MoSi2-type Ti2Pd in I4/mmm was studied in GGA-PBEsol, where its cell volume (6 atoms) equals 93.32 Å³.
RaTe3 in P-421m was studied in mBEEF, where its cell volume equals 312.9 Å³ and its number of formula units Z equals 2.
RbCdBiBr$_{6}$ in P312 was studied in HSE, where its cell volume equals 357.7 Å³, its number of formula units Z equals 1 and its volume per atom equals 39.74 Å³.
Within B3LYP, Ca$_{5}$(PO$_{4}$)$_{3}$F (calcium fluoride phosphate) in P6$_{3}$/m is found to have a cell volume of 538.9 Å³ and a number of formula units Z of 2.
Within LDA, GeI$_{2}$ (germanium diiodide) in R$\bar{3}$m is found to have a cell volume (hexagonal axes) of 304.7 Å³, a number of atoms in the cell of 9 and a volume per atom of 33.86 Å³.
Within LDA, CuGaO2 in P4mm is found to have a cell volume of 43.54 Å³, a number of formula units Z of 1 and a volume per atom of 10.88 Å³.
Within r²SCAN, CoNiB2 in Amm2 is found to have a cell volume of 62.40 Å³ and a number of formula units Z of 2.
Within LDA, BaCd$_{2}$CTe in P3m1 is found to have a cell volume of 120.6 Å³ and a number of atoms in the cell of 5.